With DFT (r2SCAN), we obtain for a randomly substituted solid solution of YNi0.762Pd0.238Al (No. 189) an energy of mixing of 3.0 meV/atom, an alloy interaction parameter of 0.050 eV per shared site, a density of 5.56 g cm⁻³ and a deviation from Vegard's law, (V − V_Vegard)/V_Vegard of 0.1 %. With r²SCAN+rVV10, we obtain for orthorhombic Sr2SnBi2 (No. 71) a total DOS at the Fermi energy calculated with SOC of 0.40 per eV per atom. Calculations on tetragonal MgGa2GeN4 (No. 121) with DFT-PBEsol yield a Debye temperature from elastic constants of 616.2 K. Calculations on V on Sc's site in BiScTe3 (R3m) with r²SCAN+rVV10 with HSE06 band edges yield a no. of unpaired e⁻ (charge 0) of 2 and a no. of unpaired e⁻ (charge -1) of 3. With DFT (r2SCAN), we obtain for orthorhombic WMnCo (No. 74) an avg. Bader charge (W) of 0.32 e, an avg. Bader charge (Mn) of 0.19 e and an avg. Bader charge (Co) of -0.51 e. With optB88-vdW, we obtain for hexagonal Nb3Co2Al3 (No. 189) a magnetic moment of 0.2 μ_B/atom. Calculations on Rb2GeOSe2 (P-1) with r²SCAN+rVV10 yield a mean atomic volume of 30 Å^3/atom. With hybrid DFT (HSE06), we obtain for monoclinic K2NpO4(O2) (No. 12) a calculated band gap of 2.6 eV. Calculations on orthorhombic perovskite LaTmO3 with a search for hops corrected in HSE06 (with a learned potential, which alone relaxed some or all structures) (remark: here with no correction for the supercell's size) yield an O vacancy migration barrier for 3D diffusion (HSE06) of 0.49 eV. Calculations on wurtzite indium mononitride with HSE06+SOC yield a conductivity-to-relaxation-time ratio (undoped, a direction, 600 K) of 0.0091 ×10¹⁸ per Ω m s, a conductivity-to-relaxation-time ratio (undoped, a direction, 900 K) of 0.14 ×10¹⁸ per Ω m s, an undoped conductivity σ along lattice vector c divided by scattering time τ at 600 K of 0.0096 ×10¹⁸ per Ω m s and an undoped conductivity σ along lattice vector c divided by scattering time τ at 900 K of 0.15 ×10¹⁸ per Ω m s. With DFT (r2SCAN), we obtain for Al5P3S3 (Pmm2) (at 300 K) a grain-interior phonon thermal conductivity parallel to a at 100 nm grain size of 20 W m-1 K-1, a grain-interior phonon thermal conductivity parallel to b at 100 nm grain size of 6.5 W m-1 K-1 and a lattice contribution to the thermal conductivity along c within one grain of size 100 nm of 9.9 W m-1 K-1. With DFT (r2SCAN), we obtain for trigonal Li3LaBi2 (No. 164) a 11 component of the elastic stiffness tensor in Voigt notation of 84.4 GPa, a 12 component of the elastic stiffness tensor in Voigt notation of 14.9 GPa, a 13 component of the elastic stiffness tensor in Voigt notation of 18.2 GPa, a 33 component of the elastic stiffness tensor in Voigt notation of 79.9 GPa, a 44 component of the elastic stiffness tensor in Voigt notation of 29.4 GPa and a 14 component of the elastic stiffness tensor in Voigt notation of -15.2 GPa. Calculations on LaAgMgFeO6 (Pc) with hybrid DFT (HSE06) yield a magnitude of the largest Fe magnetic moment within atomic spheres of 3.24 μB. Calculations on trigonal BeCd2SSe2 (No. 156) with DFT (r2SCAN) yield a formation energy per atom of -0.5 eV/atom. With r²SCAN+rVV10, we obtain for triclinic AgC2N2H4S (No. 2) a m*_DOS (electrons) of 2.3 m_e, an effective density of states at the conduction band edge at room temperature of 8.8e+19 per cm³, an E_CB2 − E_CB1 of 0.29 eV, an effective mass of a hole (m*_h) of 1.4 m_e, a valence-band density-of-states effective mass of 2.5 m_e and an effective density of states in the valence band at room temperature of 9.9e+19 per cm³. Calculations on a SnSe2/PtSeS van der Waals heterostructure with r²SCAN+rVV10 with HSE06 band edges yield an electron barrier from the bottom layer into the top layer of -0.526 eV.